Computed values

AlGaPSb [P2221, no. 17] was studied in PBEsol+D3(BJ)+SOC (remark: doubtful: the gap is so narrow that the bands may be inverted), where its electron effective mass m* equals 0.12 m₀.
AuFe2RbBr8 [P-1, no. 2] was studied in r²SCAN+U+rVV10, where its electron effective mass m* equals 9.50 m₀.